compound  symmetry  functional  result
wurtzite magnesium telluride  -  PBE  conventional cell volume 137.7 Å³; number of formula units Z 2
TaHfSc₂N₄  P2/m  r2SCAN  conventional cell volume (Z = 1) 89.04 Å³; volume per atom 11.13 Å³